DFT results

Q: What does r2SCAN+rVV10 give for RuCu8 [I4/mmm]?
A: The ΔH_f is 0.1 eV per atom.

Q: What does HSE06 give for the (103) surface of Ba2CaCu2HgO6 [P4/mmm] (ending in half a plane of CaHg over CuO, from the bulk band edges)?
A: The surface electron affinity (EA) is 2.3 eV.

Q: What does PBEsol give for Al5N3PBi [R3m]?
A: The density of electronic states g(E) within roughly 0.2 eV on either side of the Fermi level is 0.168 states/eV per atom.

Q: What does r²SCAN give for Zr2RuPdBi2 [I-42d]?
A: The maximum longitudinal piezoelectric modulus e is 0.79 C/m2, the longitudinal d_max is 7.8 pC/N, the max. piezo charge constant d (shear mode) is 16.8 pC/N, the magnitude of the hydrostatic piezoelectric strain constant is 0.0 pC/N, the maximum longitudinal piezoelectric voltage coefficient is 30.7 mV m/N and the largest electromechanical coupling k_t² is 1.3 %.

Task: estimate the r2SCAN+rVV10 result for C2/m NbSb2(20-1) on I4/mcm W2B(101).
Answer: interface separation energy 2.90 J/m², shortest nearest-neighbour distance across the interface 2.39 Å and work function difference (film minus the substrate) 0.371 eV

Task: estimate the r2SCAN+rVV10 result for Ca2RhIn [Cm].
Answer: average Bader charge of Ca 1.23 e, average Bader charge of Rh -1.81 e and average Bader charge of In -0.65 e

Q: What does r²SCAN give for Al3BC3 [P63cm] (at 600 kelvin)?
A: The a-axis phonon thermal conductivity κ_ph is 26 W m-1 K-1, the lattice thermal conductivity along the b axis is 26 W m-1 K-1 and the c-axis lattice thermal conductivity is 6.8 W m-1 K-1.

Q: What does r²SCAN give for Ti2Pd2Cu2GaAl [P-4m2]?
A: The electric field gradient V_zz at Pd is 0.67 ×10²¹ V/m², the asymmetry parameter η of the Pd EFG tensor is 0.92, the absolute value of eQV_zz/h at the palladium nucleus is 10.8 MHz, the highest zero-field quadrupole resonance frequency of the Pd nuclei is 2.88 MHz, the electric field gradient V_zz at Cu is -0.25 ×10²¹ V/m² and the asymmetry parameter η of the Cu EFG tensor is 0.50.

Q: What does r2SCAN+rVV10 give for C10H11NO4 [P-1]?
A: The stiffness matrix element C45 is -9.2 GPa, the stiffness matrix element C46 is 6.4 GPa and the stiffness matrix element C56 is -4.4 GPa.

Task: estimate the PBEsol result for UWN4 [P4/mmm] (+1.5% equibiaxial strain in (001)) (remark: without LO-TO splitting).
Answer: highest phonon wavenumber at q = 0 (without LO–TO splitting) 714 cm^-1

Task: estimate the r2SCAN + spin-orbit coupling result for LiC4PN4F2 [Pbcm].
Answer: bandgap (r2SCAN, SOC included) 6.29 eV

Task: estimate the r2SCAN+rVV10 result for Dy2CdTe4 [Fd-3m].
Answer: occupation n_5d per Dy atom 1.9, occupation n_4d per Cd atom 10, Cd 4d-band center vs. VBM (occupied states) -8.58 eV, occupation n_5s per Te atom 1.7, Te 5s-band center vs. VBM (occupied states) -10.60 eV and occupation n_5p per Te atom 4.7

Task: estimate the r2SCAN+rVV10 shifted to the HSE06 gap result for RbNdHgTe3 [Cmcm].
Answer: a-axis refractive index at 589 nm 3.38, index of refraction along b at a wavelength of 589 nm 2.99 and refractive index along the c axis at 589 nm 3.35

Q: What does HSE06 give for the (01-12) surface of CoSn(BO3)2 [R-3] (terminated by a half layer of B2O2 over 2 O, from the bulk band edges)?
A: The surface ionization potential (IP) is 8.3 eV.

Task: estimate the r2SCAN+D3(BJ) result for SnReS3Se [P3m1].
Answer: lowest zone-centre optic mode frequency (negative when imaginary) 21.16 cm^-1

Q: What does r2SCAN+rVV10 give for the cubic Si(111)/rhombohedral NaNO3(0001) interface?
A: The shortest nearest-neighbour distance across the interface is 1.60 Å.

Task: estimate the r2SCAN+D3(BJ) result for CaCu2Se2 [P-3m1].
Answer: calculated E_g^dir 1.154 eV

Task: estimate the r²SCAN result for RbZn4As3 [P4/mmm].
Answer: stiffness matrix element C11 102 GPa, stiffness matrix element C12 12.5 GPa, stiffness matrix element C13 18.0 GPa, stiffness matrix element C33 53.9 GPa, stiffness matrix element C44 15.4 GPa and stiffness matrix element C66 16.6 GPa

Task: estimate the ensemble Monte Carlo (on r2SCAN's valleys corrected by HSE06) result for CsInP [C2/m] (bands: hse06, direction: fastest, kelvin: 300, field: 100, length: 50).
Answer: Monte Carlo electron mobility along the field 200 cm²/(V s)

Q: What does LDA give for FeCoAl [P3m1]?
A: The density of electronic states g(E) within roughly 0.2 eV on either side of the Fermi level is 0.650 states/eV per atom, the spin polarization near the Fermi level is 22.30 % and the largest single-site spin moment (m_max) is 2.439 μ_B.

Task: estimate the HSE06 result for an oxygen–aluminum defect pair (O_i–Al_La) in hexagonal La2O3.
Answer: E(+1/0) - E_VBM 1.09 eV, E_CBM - E(+1/0) 4.21 eV, E(0/−2) - E_VBM 1.99 eV and E_CBM - E(0/−2) 3.31 eV

Q: What does WC give for Au3NbSe2STe [Cm]?
A: The electron effective mass m* is 0.23 m_0.

Task: estimate the r2SCAN with HSE06 band edges result for Be on B's site in PbB4O7 [Pmn21] (site 4b at 0.25 0.82 0.97, in the growth that favours it most) (remark: further charges may be stable).
Answer: formation energy with the Fermi level at midgap -0.79 eV

Task: estimate the r²SCAN result for Dy6In2C [Fm-3m].
Answer: shear elastic modulus 44 GPa and tensile modulus 106 GPa